DFT results

Pt$_3$S$_8$ [R$\bar{3}$, No. 148]; r2SCAN meta-GGA; mass density: 6.959 g/cm^3; average distance from each atom to its closest neighbor: 2.160 Å; a-axis lattice constant: 8.439 Å; c: 9.770 Å; mean bond length at the S site for 3-fold coordination: 2.329 Å
ZrPtSSe$_3$ [Cm, No. 8]; rev-vdW-DF2; reciprocal of the direction-averaged inverse hole effective mass: 0.769 m0; median energy of optical excitations: 2.485 eV
ZrNb$_3$(PO$_4$)$_6$ [R3, No. 146], (10$\bar{1}$4) face, terminated by 2 O over 2 P, from the bulk band edges; r2SCAN meta-GGA; surface IP: 5.66 eV
Cu$_2$GaBS$_4$ [I$\bar{4}$, No. 82]; r2SCAN+rVV10, under hydrostatic pressure; bulk modulus from hydrostatic compression: 105 GPa
Sr$_4$GaRuO$_8$ [Cmmm, No. 65]; r2SCAN meta-GGA; E$_{hull}$: 0.0 meV atom⁻¹; cohesion energy: 5.32 eV atom⁻¹; mass density: 5.66 g/cm^3
Sc$_7$Sn$_3$C$_2$ [Cmmm, No. 65]; r2SCAN meta-GGA; density of states at the Fermi level with spin-orbit coupling: 0.42 per eV per atom
Th2Pd [I4/mcm]; r2SCAN meta-GGA; electrical resistivity at 300 K: 50.7 micro-ohm cm
ZnAsF$_5$ [C2/c, No. 15], Zn self-interstitial (Zn$_{i}$), in the growth environment that most promotes this defect; r2SCAN with HSE06 band edges (remark: further charges may be stable; From another starting structure this defect rearranged the whole cell, so a lower form exists, its energies are upper limits, and its levels may be wrong); formation energy with the Fermi level at midgap: 1.93 eV